Calculated properties

Compound, Symmetry, experiment, Functional, Remark, E_form [eV per atom]
C7H5CaNO5, "P21/c, monoclinic", -, r²SCAN+rVV10, -, -0.86
ordered Ba0.5Sr0.5PtPb3, "Amm2, orthorhombic", -, r2SCAN, -, -0.53
GST-124, "I-4m2, tetragonal", GeSb2Te4 (phase not stated): formation enthalpy = -92 kJ/mol, LAK, doubtful: it includes the strain energy of another functional's geometry, 0.12
Y6FeBi2, "P-62m, hexagonal", -, LDA, -, -0.51
ordered Mo0.25W0.75, "P4/mmm, tetragonal", -, MACE-MPA-0 (machine-learned potential), -, 0.00
aluminium orthoborate, "Cc, monoclinic", -, HSE06, -, -2.75
Rb2PrPmSe4, "P2/m, monoclinic", -, r²SCAN+rVV10, -, -2.02
MgAg3, "P4/mmm, tetragonal", -, r2SCAN, -, -0.13